Within r2SCAN, Ti4VSiSb2 in I4/mcm, tetragonal is found to have a net spin moment of 0.00 μ_B/atom.
Sr2CaZnGaAsO4 in P4/nmm was studied in r2SCAN, where its net spin moment equals 0.00 μ_B/atom.
Within r2SCAN, Ba2HfIrO6 in R-3m, rhombohedral is found to have a net spin moment of 0.10 μ_B/atom.
Within r²SCAN+U, Ba2MnO3 in C2/c, monoclinic is found to have a net spin moment of 0.00 μ_B/atom.